Computed values

Task: estimate the r²SCAN with HSE06 band edges result for a Hg-on-Zn antisite defect in ordered Hg0.5Zn0.5S [#8] (site 2a at 0.49 0 0.48, in the growth that favours it most).
Answer: formation energy in the +2 charge state with the Fermi level at the valence band maximum 0.29 eV and formation energy in the 0 charge state with the Fermi level at the valence band maximum 0.13 eV

Task: estimate the r²SCAN with HSE06 band edges result for a Li atom occupying a Zn lattice site in ordered Mg0.25Zn0.75S [#121] (site 4d at 0 0.5 0.25, in the growth that favours it most) (remark: further charges may be stable).
Answer: formation energy in the +1 charge state with the Fermi level at the valence band maximum 1.25 eV, formation energy in the 0 charge state with the Fermi level at the valence band maximum 1.17 eV and formation energy in the -1 charge state with the Fermi level at the valence band maximum 1.75 eV

Task: estimate the r²SCAN+rVV10 with HSE06 band edges result for Cl on Se's site in BiSe2 [C2/m] (site 4i at 0.35 0 0.39, in the growth that favours it most).
Answer: formation energy in the +1 charge state with the Fermi level at the valence band maximum -0.17 eV and formation energy in the 0 charge state with the Fermi level at the valence band maximum 0.86 eV

Task: estimate the r²SCAN with HSE06 band edges result for interstitial Se in Cu3PSe3S [#8] (in the growth that favours it most).
Answer: formation energy in the +1 charge state with the Fermi level at the valence band maximum 2.39 eV and formation energy in the 0 charge state with the Fermi level at the valence band maximum 2.39 eV

Task: estimate the r²SCAN with HSE06 band edges result for an O atom occupying a P lattice site in chalcopyrite ZnSnP2 [#122] (in the growth that favours it most) (remark: further charges may be stable).
Answer: formation energy in the +1 charge state with the Fermi level at the valence band maximum 1.19 eV, formation energy in the -1 charge state with the Fermi level at the valence band maximum 3.02 eV, formation energy in the -2 charge state with the Fermi level at the valence band maximum 4.88 eV and formation energy in the -3 charge state with the Fermi level at the valence band maximum 6.87 eV

Task: estimate the r²SCAN with HSE06 band edges result for a missing Ca atom in Ca5Ge3O11 [#2] (site 2i at 0.0 0.03 0.24, in the growth that favours it most).
Answer: formation energy in the +1 charge state with the Fermi level at the valence band maximum 2.92 eV, formation energy in the 0 charge state with the Fermi level at the valence band maximum 4.47 eV, formation energy in the -1 charge state with the Fermi level at the valence band maximum 5.05 eV and formation energy in the -2 charge state with the Fermi level at the valence band maximum 7.07 eV

Task: estimate the r²SCAN with HSE06 band edges result for Mg on Na's site in Na8GeAs4 [Fd-3m] (site 16c at 0 0 0, in the growth that favours it most).
Answer: formation energy in the +1 charge state with the Fermi level at the valence band maximum 0.12 eV and formation energy in the 0 charge state with the Fermi level at the valence band maximum 0.81 eV

Q: What does r²SCAN+rVV10 with HSE06 band edges give for Cd on Zn's site in Cd7ZnTe8 [F-43m] (in the growth that favours it most) (remark: Its formation energy is below zero at every Fermi level, so either the crystal takes up this defect in bulk, or a competing phase that would limit it isn't listed)?
A: The formation energy in the 0 charge state with the Fermi level at the valence band maximum is -0.13 eV.

Q: What does r²SCAN with HSE06 band edges give for interstitial Hf in ordered Hf0.5Zr0.5O2 [#4] (in the growth that favours it most) (remark: further charges may be stable)?
A: The formation energy in the +4 charge state with the Fermi level at the valence band maximum is -9.53 eV and the formation energy in the +3 charge state with the Fermi level at the valence band maximum is -6.07 eV.

Q: What does r²SCAN+rVV10 with HSE06 band edges give for Ti vacancy in ilmenite-type TiSnO3 [R-3] (in the growth that favours it most) (remark: further charges may be stable)?
A: The formation energy in the 0 charge state with the Fermi level at the valence band maximum is 6.15 eV, the formation energy in the -1 charge state with the Fermi level at the valence band maximum is 6.16 eV, the formation energy in the -2 charge state with the Fermi level at the valence band maximum is 6.22 eV, the formation energy in the -3 charge state with the Fermi level at the valence band maximum is 6.35 eV and the formation energy in the -4 charge state with the Fermi level at the valence band maximum is 6.58 eV.

Q: What does r²SCAN with HSE06 band edges give for O vacancy in TiSnO4 [Cmmm] (site 4j at 0 0.19 0.5, in the growth that favours it most) (remark: further charges may be stable; By its imaginary polar vibration the perfect crystal would distort at 0 K, and these numbers are for the undistorted form)?
A: The formation energy in the +2 charge state with the Fermi level at the valence band maximum is -4.00 eV and the formation energy in the 0 charge state with the Fermi level at the valence band maximum is 1.39 eV.

Q: What does r²SCAN with HSE06 band edges give for a C atom occupying an In lattice site in RuIn3 [#136] (site 4c at 0 0.5 0, in the growth that favours it most) (remark: further charges may be stable)?
A: The formation energy in the +1 charge state with the Fermi level at the valence band maximum is 2.62 eV and the formation energy in the -1 charge state with the Fermi level at the valence band maximum is 4.36 eV.

Q: What does r²SCAN with HSE06 band edges give for a N atom occupying an O lattice site in Ni2Sc2O7 [#227] (site 48f at 0.34 0.12 0.12, in equilibrium with the phases into which the crystal would decompose)?
A: The formation energy in the +3 charge state with the Fermi level at the valence band maximum is 1.72 eV, the formation energy in the +2 charge state with the Fermi level at the valence band maximum is 2.35 eV, the formation energy in the +1 charge state with the Fermi level at the valence band maximum is 3.54 eV, the formation energy in the 0 charge state with the Fermi level at the valence band maximum is 4.52 eV and the formation energy in the -1 charge state with the Fermi level at the valence band maximum is 6.44 eV.

Q: What does r²SCAN with HSE06 band edges give for Pt on C's site in C [Fd-3m] (in the growth that favours it most)?
A: The formation energy in the +2 charge state with the Fermi level at the valence band maximum is 9.13 eV, the formation energy in the +1 charge state with the Fermi level at the valence band maximum is 10.52 eV, the formation energy in the 0 charge state with the Fermi level at the valence band maximum is 13.16 eV, the formation energy in the -1 charge state with the Fermi level at the valence band maximum is 17.18 eV and the formation energy in the -2 charge state with the Fermi level at the valence band maximum is 22.27 eV.

Q: What does r²SCAN with HSE06 band edges give for a missing O atom in LiNbO3-type ZnGeO3 [#161] (in the growth that favours it most) (remark: further charges may be stable)?
A: The formation energy in the +2 charge state with the Fermi level at the valence band maximum is -3.54 eV, the formation energy in the +1 charge state with the Fermi level at the valence band maximum is -0.69 eV and the formation energy in the 0 charge state with the Fermi level at the valence band maximum is 1.93 eV.

Task: estimate the r²SCAN+rVV10 with HSE06 band edges result for Zn vacancy in K4ZnAs2 [R-3m] (in the growth that favours it most).
Answer: formation energy in the +2 charge state with the Fermi level at the valence band maximum 0.12 eV, formation energy in the +1 charge state with the Fermi level at the valence band maximum 0.08 eV, formation energy in the 0 charge state with the Fermi level at the valence band maximum 0.86 eV, formation energy in the -1 charge state with the Fermi level at the valence band maximum 2.37 eV and formation energy in the -2 charge state with the Fermi level at the valence band maximum 4.34 eV